According to r2SCAN shifted to the HSE06 gap, orthorhombic CaTa2O6 has a refractive index n along [100] at λ = 589 nm of 2.13, a RI at 589 nm (along b) of 2.16 and a refractive index n_c at 589 nm of 2.07.

At the r2SCAN+rVV10 level, GdNpSe4 (space group #44) shows a worst-axis ρ_0λ of 118 ×10⁻¹⁶ Ω m².

At the HSE06 hybrid DFT level, BeWO4 (space group #216) shows a theoretical E_g of 6.40 eV.

According to r2SCAN meta-GGA, HoVO4 (space group #141) has a calculated density of 5.92 g cm⁻³ and an energy above the convex hull of competing phases of -193 meV/atom.

At the r2SCAN meta-GGA level, BiZnF6 (space group R-3) shows a F 2p orbital occupancy per atom of 5.6 and an E_F-referenced center of mass of the occupied F 2p partial DOS of -3.61 eV.

According to r2SCAN meta-GGA, parafransoletite (Ca3Be2(HPO4)2(PO4)2·4H2O) has a dE_g/dP of 113 meV/GPa, a theoretical volumetric deformation potential of the energy gap of -6.40 eV, a theoretical derivative of the smallest direct gap with respect to ln V of -5.74 eV and a bulk modulus under hydrostatic loading of 56.5 GPa.

At the r2SCAN meta-GGA level, Ra2AmNbO6 (space group Fm-3m) shows an electron DOS mass m_de of 7.4 m_0, an effective density of states at the conduction band edge at 300 K of 5.1e+20 per cm³, a splitting between the lowest CB and the next like-spin CB of 0.56 eV, an absolute energy difference between the majority- and minority-spin conduction band edges of 0.83 eV, a m_h* of 2.4 m_0 and a density-of-states mass m_d* for holes of 4.3 m_0.

At the r2SCAN with HSE06's shift level, amorphous Al2O3/ZrO2-doped HfO2 (16.3 mol% Al2O3 and 8.1 mol% ZrO2) (remark: a learned potential made the glass) shows a theoretical Tauc gap of 5.529 eV and an index of refraction (n) for 633 nm light of 2.007.

At the r2SCAN meta-GGA level, CaAuGa6 (space group #123) (under biaxial strain of -3% in the (001) plane) (remark: doubtful: the k-mesh, or the interpolation on it, may be too coarse) shows a mean density of states in a window of roughly ±0.2 eV centred on E_F of 0.235 states/eV per atom.

According to r2SCAN+rVV10, CsBaAcBr6 (space group P-31c) has a Cs-site V_zz of 3.13 ×10²¹ V/m², a η of the EFG at Cs of 0.00, a magnitude of C_Q(Cs) of 0.260 MHz, a highest pure quadrupole resonance frequency of cesium of 0.056 MHz, a Ba-site V_zz of 3.10 ×10²¹ V/m² and a η of the EFG at Ba of 0.00.

According to r2SCAN+rVV10, a (011)-oriented Zn5In2Te8 surface (space group #3) has an E_surf of 0.53 J m-2.

According to r2SCAN and HSE06, Ca2AgCuF8 (space group P-1) has a total (electronic + ionic) dielectric constant of 6.5.

According to HISS, La2O2Te (space group #164) has a theoretical smallest direct gap of 2.385 eV and a hole effective mass (harmonic mean over directions) of 0.490 m_0.

Experiment gives La3S4 (I-43d) a bulk modulus of 74 GPa. At the r2SCAN meta-GGA level, La3S4 (space group I-43d) shows a bulk elastic modulus of 79 GPa.

At the r2SCAN meta-GGA level, CaAlB3O7 (space group #67) (600 K) shows a cutoff frequency for 50% of the phonon heat transport in 100 nm grains of 209 cm⁻¹ and a cutoff frequency for 90% of the phonon heat transport in 100 nm grains of 701 cm⁻¹.

According to r2SCAN+rVV10 with dielectric-dependent hybrid r2SCAN band edges, I-42d ZnSnP2(110) on I-42d CuAlSe2(110) (remark: not checked against measurements) has a valence band step from the substrate to the film of 0.36 eV and a conduction band step from the substrate to the film of -0.42 eV.